DFT results

the study of a defect (r2SCAN, against HSE06's band edges) gives arsenic substituting for selenium in Be2TeSe (space group I-42d, no. 122) a formation energy of the defect with the Fermi level at mid-gap, under growth conditions that favour it of 0.09 eV. the study of a defect (r2SCAN+rVV10, against HSE06's band edges) predicts that a lithium interstitial in In2Se3 (diindium triselenide) (space group R3m, no. 160) has a formation energy of the defect with the Fermi level at mid-gap, under growth conditions that favour it of 0.02 eV and an interstitial E_f at EF = Eg/2 (elemental chemical potential) of -2.06 eV. the study of a defect (r2SCAN, against HSE06's band edges, with one trapped carrier's self-interaction removed) gives lanthanum substituting for barium in BaSe3 (barium triselenide) (space group P-421m, no. 113) a formation energy of the defect with the Fermi level at mid-gap, under growth conditions that favour it of 0.72 eV.